First-principles data

DFT-r2SCAN predicts that rhombohedral LaP2Ti (space group #166) has an energy above hull of 149 meV/atom, a cohesive energy of 5.27 eV/atom, a states at Fermi level of 0.56 per eV per atom, an unenhanced Sommerfeld coefficient of 5.28 mJ/(mol K²) and a density of 4.99 g/cm³.

DFT-r2SCAN gives orthorhombic GaNi5Pt6 (space group #71) an energy above hull of 7 meV/atom, a cohesive energy of 5.25 eV/atom, a states at Fermi level of 0.88 per eV per atom, an unenhanced Sommerfeld coefficient of 25.0 mJ/(mol K²), a density of 15.91 g/cm³ and a formation energy with spin-orbit coupling of -0.223 eV/atom.

DFT-r2SCAN gives α-Sr2V2O7 (space group P-1) a vibrational entropy (50 K) of 23 J/(mol K), a vibrational entropy (100 K) of 75 J/(mol K), a vibrational entropy (200 K) of 172 J/(mol K), a vibrational entropy (298 K) of 248 J/(mol K), a vibrational entropy (600 K) of 409 J/(mol K) and a vibrational entropy (1000 K) of 541 J/(mol K).

DFT-r2SCAN predicts that tetragonal Au4InMn (space group #123) has an energy above hull of 38 meV/atom, a cohesive energy of 3.43 eV/atom, a states at Fermi level of 0.29 per eV per atom, an unenhanced Sommerfeld coefficient of 4.14 mJ/(mol K²), a density of 14.7 g/cm³ and a formation energy with spin-orbit coupling of -0.217 eV/atom.

DFT-r2SCAN predicts that monoclinic ordered Mg0.5Zn2.5Rh2 (space group #12) has an energy above hull of 18 meV/atom, a cohesive energy of 3.53 eV/atom, a states at Fermi level of 0.19 per eV per atom, an unenhanced Sommerfeld coefficient of 2.20 mJ/(mol K²) and a density of 9.29 g/cm³.

DFT-r2SCAN predicts that orthorhombic CoPd2S4 (space group #74) has an energy above hull of 61 meV/atom, a cohesive energy of 3.94 eV/atom, a states at Fermi level of 0.46 per eV per atom, an unenhanced Sommerfeld coefficient of 7.56 mJ/(mol K²) and a density of 5.67 g/cm³.

Experiment gives BCo3 (Pnma) a Sommerfeld coefficient of 21.148 mJ/(mol K²). Experiment gives BCo3 (orthorhombic, Pnma) a density of 8.13 g/cm³ (theoretical density). DFT-r2SCAN gives tetragonal BCo3 (space group #82) an energy above hull of 38 meV/atom, a cohesive energy of 5.20 eV/atom, a states at Fermi level of 0.72 per eV per atom, an unenhanced Sommerfeld coefficient of 6.76 mJ/(mol K²) and a density of 8.49 g/cm³.

r2SCAN+rVV10 predicts that amorphous Ge8Te78Se14 (remark: a learned potential made the glass) has a vibrational entropy at 300 K of 5.98 k_B per atom and a zero-point energy of 18.3 meV/atom.

PBEsol+DMFT predicts that hexagonal NPdTi2 (space group #194) has an electronic heat capacity coefficient γ of 9.060 mJ/(mol K²).

DFT-r2SCAN predicts that orthorhombic BaBrHO (space group #62) has a vibrational entropy (50 K) of 24.8 J/(mol K), a vibrational entropy (100 K) of 55.6 J/(mol K), a vibrational entropy (200 K) of 100.0 J/(mol K), a vibrational entropy (298 K) of 131.2 J/(mol K), a vibrational entropy (600 K) of 191.2 J/(mol K) and a vibrational entropy (1000 K) of 237.2 J/(mol K).

r2SCAN+U predicts that Sr3YFeO6 (space group R-3c) has a vibrational entropy (50 K) of 15 J/(mol K), a vibrational entropy (100 K) of 65 J/(mol K), a vibrational entropy (200 K) of 172 J/(mol K), a vibrational entropy (298 K) of 258 J/(mol K), a vibrational entropy (600 K) of 433 J/(mol K) and a vibrational entropy (1000 K) of 569 J/(mol K).

DFT-r2SCAN predicts that orthorhombic O4Rb2Se (space group #62) has an isochoric heat capacity (50 K) of 63.0 J/(mol K), an isochoric heat capacity (100 K) of 93.8 J/(mol K), an isochoric heat capacity (200 K) of 122.5 J/(mol K), an isochoric heat capacity (298 K) of 139.3 J/(mol K), an isochoric heat capacity (600 K) of 161.7 J/(mol K) and an isochoric heat capacity (1000 K) of 169.4 J/(mol K).

PBEsol+DMFT gives hexagonal Mo2TaTe6 (space group #187) an electronic heat capacity coefficient γ of 8.685 mJ/(mol K²).

PBEsol+DMFT gives orthorhombic Au2Cu2Ni5 (space group #71) an electronic heat capacity coefficient γ of 73.719 mJ/(mol K²).

In the lab, Po (R-3m) shows a density of 9.4 g/cm³ (β, simple rhombohedral). In the lab, Po (Pm-3m) shows a cohesive energy of 35 kcal/mol (atomisation enthalpy at 300 K). r2SCAN+rVV10 gives rhombohedral Po an energy above hull of 24 meV/atom, a cohesive energy of 2.44 eV/atom, a states at Fermi level of 0.56 per eV per atom, an unenhanced Sommerfeld coefficient of 1.31 mJ/(mol K²), a density of 9.52 g/cm³ and a formation energy with spin-orbit coupling of 0.001 eV/atom.

DFT-r2SCAN gives trigonal CoH6K2Li (space group #164) a vibrational entropy (50 K) of 17 J/(mol K), a vibrational entropy (100 K) of 50 J/(mol K), a vibrational entropy (200 K) of 105 J/(mol K), a vibrational entropy (298 K) of 149 J/(mol K), a vibrational entropy (600 K) of 257 J/(mol K) and a vibrational entropy (1000 K) of 361 J/(mol K).